Computed values

BaCa3Si10O6N12 (P1); r2SCAN; convex hull distance ΔE$_{hull}$: 4 meV/atom; cohesion energy: 6.03 eV per atom; D$_{calc}$: 3.45 g/cm³
B5 C1 N4 (C2/m); r2SCAN; net magnetic moment μ: 0.0 μ_B/atom
Ag1 Br6 Cu1 (R$\bar{3}$); PBEsol; cell volume per atom: 26 Å3/atom
VTa3NbC5 (R3m), Mo substituting for Ta (site 3 of 3), 11.1% Mo; PBEsol+DMFT; largest paramagnetic-state d-shell local moment at long times: 0.203 Bohr magnetons; maximum equal-time d-shell moment: 1.773 Bohr magnetons